Calculated properties

Formula & Symmetry & Method & Cell volume V [Å³] & Number of atoms in the cell \\
\hline
SrCa3Sb4S8F4 & P1 & r2SCAN+rVV10 & 846.4 & 40 \\